DFT results

[DFT-r2SCAN] PdAu6Al2 [No. 12]: Pd-site Vzz = -5.92 ×10²¹ V/m², EFG asymmetry parameter η at the Pd site = 0.15, Pd NQCC (absolute value) = 94.4 MHz, maximum palladium nuclear quadrupole resonance (NQR) frequency = 28.2 MHz, Al-site Vzz = 0.64 ×10²¹ V/m², EFG asymmetry parameter η at the Al site = 0.78
[rMS-RPBEl] KAgC2 [No. 123], under biaxial strain of -2.25% in the (110) plane: strain energy Es = 13.22 meV per atom, ⟨σ∥⟩ (tension positive) = -3.693 GPa
[DFT-r2SCAN] Ca3La2Ir2 [C2/m]: position of the reflectivity dip = 460 nm, reflectivity at the bottom of the spectral dip = 41 %
[DFT-HSE06] CsMg2Zn2P3 [P-4m2]: calculated Eg (direct) = 2.02 eV, calculated band gap with SOC = 1.81 eV
[r2SCAN+rVV10] CaSnO3(010) [Pnma]/BaTiO3(100) [Amm2]: separation work = 2.84 J/m2, minimum interfacial distance = 1.93 Å, interface dipole = -1.88 eV
[r2SCAN+rVV10] C5H7Cl2N5O [No. 62]: conduction-band effective mass = 3.10 mₑ
[HSE06 with spin–orbit coupling] CuCd2InS4 [No. 121]: intrinsic thermopower at 900 K = -570 uV/K
[DD-r2SCANH] chalcopyrite CuBSe2, substitutional Ag impurity at the Cu site, 1 out of 10: calculated widest gap in the density of states around EF = 2.444 eV, calculated energy gap between occupied and unoccupied states = 2.444 eV
[vdW-DF3-opt2] La2Ge3Te5Se3S2 [No. 31]: magnetic moment = 0.0 μB per atom
[DFT-r2SCAN] MgSi2O5 [Pbam]: elastic shear modulus = 72 GPa, tensile modulus = 180 GPa
[OFR2] Sr2Pt4AlGe3 [P-4m2], Si substituting for Ge (4-fold site), 1 in 12: D(E) averaged from about 0.4 eV below to about 0.4 eV above EF = 0.538 states/eV per atom
[DFT-r2SCAN] Rb3Li2F6 [No. 69]: current spin polarization = -100 %